Computed values

PBE run on Ba₂H₃NO₆ (#189) finished: cell volume V (12 atoms) = 163.9 Å³